DFT results

GaAlP2 [P-4m2], at 4.5 GPa; PET-MAD-S 1.6 (machine-learned potential); volume: 19.4 Å³ per atom
Na2ZnPt2O6 [C2/m]; r2SCAN meta-GGA; nearest neighbours (Pt–O): 2.03 Å; nearest neighbours (Zn–O): 2.06 Å; nearest neighbours (Na–O): 2.39 Å
PbCd2HfO6 [P21/c]; r2SCAN meta-GGA; energy of formation: -1.92 eV per atom
BaIn2Te3Se [C2]; HSE06 hybrid DFT; volume: 36.9 Å³ per atom